DFT results

rhombohedral Ir₃CrNa₄S₈ [R3̄m]
functional: r2SCAN+SOC
orbital moments (spins along a, Ir): -0.005 μB

cubic MnW₃ [Pm3̄n]
functional: r2SCAN+SOC
orbital moments (spins along a, Mn): 0.066 μB

cubic AlCrTa₆ [Pm3̄]
functional: r2SCAN+SOC
orbital moments (spins along a, Ta): -0.021 μB
orbital moments (spins along a, Cr): -0.109 μB
orbital moments (spins along a, Al): 0.003 μB

cubic Mn₅CuS₈ [F4̄3m]
functional: r2SCAN+SOC
orbital moments (spins along a, Cu): 0.020 μB

cubic InCo₆Y₁₂ [Im3̄]
functional: r2SCAN+SOC
orbital moments (spins along a, Y): -0.004 μB
orbital moments (spins along a, Co): 0.047 μB

VRhP [Pnma]
functional: r2SCAN+SOC
orbital moments (spins along b, Rh): 0.001 μB
orbital moments (spins along c, Rh): 0.003 μB

VMnFe6 [Pm-3]
functional: r2SCAN+SOC
orbital moments (spins along a, V): -0.028 μB
orbital moments (spins along a, Fe): 0.040 μB

Hf2MnFe3 [P63/mmc]
functional: r2SCAN+SOC
orbital moments (spins along c, Fe): 0.043 μB

tetragonal AuMn₂Hf₃ [P4/mmm]
functional: r2SCAN+SOC
orbital moments (spins along c, Mn): -0.036 μB
orbital moments (spins along a, Mn): -0.027 μB

tetragonal RbF₂ [I4/mmm]
functional: r2SCAN+SOC
orbital moments (spins along [014], F): 0.000 μB
orbital moments (spins along a, F): 0.004 μB

orthorhombic Cr₂BiSbO₈ [Cmmm]
functional: r2SCAN+SOC
orbital moments (spins along c, Cr): -0.034 μB

Ti2MnNiIr2Ga2 [P-4m2]
functional: r2SCAN+SOC
orbital moments (spins along a, Ni): 0.021 μB